Crystal  Symmetry  Case  Theory  Remark  Result
YPd  Cmcm  uniaxial strain ∥ [010]: +2.4%, transverse dimensions constant  HSE06  without LO-TO splitting  highest Γ-point phonon frequency 154 cm^-1
Ga(IO3)3  P63  -  r²SCAN  -  max. k_t² 40.6 %; d33,max 38.0 pC/N; e33,max 1.39 C m⁻²; largest thin-film transverse piezoelectric coefficient e31,f 0.18 C m⁻²; maximum longitudinal piezoelectric voltage coefficient 376.9 mV m/N; maximum energy harvesting figure of merit e31,f²/ε 0.3 GPa
FePdPtAg  P4mm  -  r²SCAN  -  ηQ(Ag) 0.00
K2LiAlP2(010) surface  Ibam  K termination above P  r²SCAN  The ionisation energy lies outside the usual range, so it may be wrong  mean in-plane tensile surface stress 0.5 N/m
Zn7Ge(SH)12F4(001) surface  C2  -  r²SCAN  perhaps lowered by a distortion  surface energy σ 0.2 J m⁻²
β-SnSe  -  Sn vacancy  HSE06  By its imaginary polar vibration the perfect crystal would distort at 0 K, and these numbers are for the undistorted form  (0/-) charge transition level above the VBM 0.00 eV; (0/-) charge transition level below the CBM 0.48 eV; (-/2-) charge transition level above the VBM 0.00 eV; (-/2-) charge transition level below the CBM 0.48 eV
Rb2PuO2Cl4  C2/m  -  r2SCAN+rVV10  -  hull distance 0.0 meV atom⁻¹; crystal binding energy relative to isolated atoms 4.16 eV atom⁻¹; D_calc 4.24 g/cc; formation energy per atom including spin-orbit coupling -2.378 eV atom⁻¹
Co2Ir  Immm  -  r²SCAN  -  Co 3d partial density of states at the Fermi level per eV per Co atom 0.79; Ir 5d partial density of states at the Fermi level per eV per Ir atom 0.55